First-principles data

## Ni2CuGa (I-4m2)
HSE06 hybrid DFT results
calculated VBM–CBM gap: 0.0 eV

## ZrMn2B2 (I4/mmm), (100) facet, 6.7 Å film
HISS results
calculated VBM–CBM gap: 0.0 eV

## γ-indium monoselenide
G0W0 with spin-orbit coupling results
calculated VBM–CBM gap: 1.4 eV
experimental value: band gap = 1.32 eV (rhombohedral, indirect)

## GaSF (Pmn21)
r2SCAN+rVV10 results
calculated VBM–CBM gap: 4.0 eV

## Sc3Cu2Cd (P4/mmm)
HSE06 hybrid DFT results
calculated VBM–CBM gap: 0.0 eV

## PrMnGe (P4/nmm)
HSE06 hybrid DFT results
calculated VBM–CBM gap: 0.0 eV

## Cd3S2Te (P-3m1)
HSE06 hybrid DFT results
calculated VBM–CBM gap: 0.0 eV

## LaAsTe (P4/nmm)
r2SCAN+rVV10 results
calculated VBM–CBM gap: 0.0 eV

## C6H4BrNO (P21), at 2 GPa
HSE06+D3(BJ) results
calculated VBM–CBM gap: 2.4 eV

## ScAlN2 (P3m1), at 5 GPa
evGW0@r2SCAN results
calculated VBM–CBM gap: 4.7 eV

## ScHfPt (Pnma)
r2SCAN meta-GGA results
calculated VBM–CBM gap: 0.0 eV

## Li2Cu2HfTe4 (C2/m)
HSE06 hybrid DFT results
calculated VBM–CBM gap: 0.0 eV

## LaAuS2 (P21/m)
HSE06 hybrid DFT results
calculated VBM–CBM gap: 1.7 eV

## CoNiMn2 (P4/mmm)
HSE06 hybrid DFT results
calculated VBM–CBM gap: 0.0 eV

## ScHfTi2Sb2 (I4mm)
r2SCAN meta-GGA results
calculated VBM–CBM gap: 0.0 eV

## CsLiSi2O5 (P21)
r2SCAN meta-GGA results
calculated VBM–CBM gap: 5.6 eV